YAu2 (space group I4/mmm)
functional: PBEsol+SOC
median phonon energy weighted by contribution to the resistivity at 77 K: 8.4 meV

TiAl3-type HfGa3
functional: DFT (r2SCAN)
median phonon energy weighted by contribution to the resistivity at 77 K: 13 meV

rhombohedral intermetallic Ca3Ag2Al7 (space group R-3m, #166)
functional: DFT (r2SCAN)
median phonon energy weighted by contribution to the resistivity at 77 K: 18 meV

tetragonal intermetallic Zr2Ir (space group I4/mcm, #140)
functional: PBEsol+SOC
median phonon energy weighted by contribution to the resistivity at 77 K: 9.1 meV

orthorhombic intermetallic SrZn2 (space group Imma, #74)
functional: DFT (r2SCAN)
median phonon energy weighted by contribution to the resistivity at 77 K: 9.5 meV

tetragonal intermetallic Au4Al3 (space group I4/mmm, #139)
functional: PBEsol+SOC
median phonon energy weighted by contribution to the resistivity at 77 K: 4.5 meV